DFT results

- CaZrRh4 (F-43m): r²SCAN stiffness coefficient c11 252 GPa, stiffness coefficient c12 140 GPa, stiffness coefficient c44 91.6 GPa
- trigonal V2Mo6Cr (P-3m1): r²SCAN number of 3d electrons per vanadium atom in filled states 3.9, barycentre of the filled part of the V 3d band referenced to the Fermi energy -1.65 eV, number of 4d electrons per molybdenum atom in filled states 5.2, barycentre of the filled part of the Mo 4d band referenced to the Fermi energy -2.73 eV, number of 3d electrons per chromium atom in filled states 5.1, barycentre of the filled part of the Cr 3d band referenced to the Fermi energy -2.04 eV
- monoclinic La3Ge2Si4 (C2/m): r²SCAN plasma energy 4.82 eV, root-mean-square Fermi velocity 6.15 ×10⁵ m/s, ρλ 14.1 ×10⁻¹⁶ Ω m², min. plasma freq. 3.42 eV, maximum plasma frequency 5.77 eV, electrical resistivity times electron mean free path (ρ·λ) for transport along the best axis 10.7 ×10⁻¹⁶ Ω m²
- tetragonal VMn2Zn (P4/mmm): r²SCAN plasma energy 2.91 eV, root-mean-square Fermi velocity 4.53 ×10⁵ m/s, ρλ 26.4 ×10⁻¹⁶ Ω m², min. plasma freq. 0.52 eV, maximum plasma frequency 3.55 eV, electrical resistivity times electron mean free path (ρ·λ) for transport along the best axis 17.8 ×10⁻¹⁶ Ω m²
- tetragonal CaLaPd5As2 (P4/mmm): r²SCAN ε_2^inter(3 eV) 8.9, ε_2^inter(5 eV) 6.6
- In0.125Ga0.875As0.8125P0.1875/Al0.5Ga0.5As on GaAs(001): HSE06+SOC CBM of Al0.5Ga0.5As relative to In0.125Ga0.875As0.8125P0.1875 0.411 eV, VBM of In0.125Ga0.875As0.8125P0.1875 relative to Al0.5Ga0.5As 0.243 eV, calculated band gap of In0.125Ga0.875As0.8125P0.1875 1.30 eV, calculated band gap of Al0.5Ga0.5As 1.96 eV
- tetragonal YCoAl5 (P4/mmm): r²SCAN number of 4d electrons per yttrium atom in filled states 2.7, barycentre of the filled part of the Y 4d band referenced to the Fermi energy -2.58 eV, number of 3d electrons per cobalt atom in filled states 8.1, barycentre of the filled part of the Co 3d band referenced to the Fermi energy -1.92 eV, number of 3p electrons per aluminum atom in filled states 2.1, barycentre of the filled part of the Al 3p band referenced to the Fermi energy -3.39 eV
- orthorhombic Mg3Nb2O8 (Cmce), Al_Mg, Wyck. 8e, frac. coords 0.25 0.13 0.25, defect's lowest-energy growth limit: r2SCAN with HSE06 band edges (remark: further charges may be stable) defect formation energy at the valence band maximum (q = +1) -3.24 eV, defect formation energy at the valence band maximum (q = 0) 1.80 eV, defect formation energy at the valence band maximum (q = -1) 7.28 eV
- monoclinic SrW2O6 (C2/m), (010) facet, slab thickness = 8.8 Å: HSE06 calculated band-gap energy 2.91 eV
- monoclinic palladium selenate (PdSeO4) (C2/c), conduction electrons: HSE06+SOC Seebeck coefficient at 600 K and a carrier concentration of 1e+18 cm⁻³ -814 μV K⁻¹, Seebeck coefficient at 600 K and a carrier concentration of 1e+19 cm⁻³ -616 μV K⁻¹, Seebeck coefficient at 600 K and a carrier concentration of 1e+20 cm⁻³ -418 μV K⁻¹, Seebeck coefficient at 600 K and a carrier concentration of 1e+21 cm⁻³ -220 μV K⁻¹
- film of AgInSe2(101) (I-42d) on HgCdTe2(100) (P-4m2) [zincblende (110)]: r2SCAN+rVV10 with HSE06 band edges VBM of AgInSe2 relative to HgCdTe2 -0.46 eV, CBM of AgInSe2 relative to HgCdTe2 -0.01 eV
- orthorhombic WO(PO4) (P2_12_12_1): r2SCAN+U and HSE06 (remark: signs depend on the cell's orientation) piezo constant e14 -0.12 C/m², piezo constant e25 -0.27 C/m², piezo constant e36 -0.23 C/m²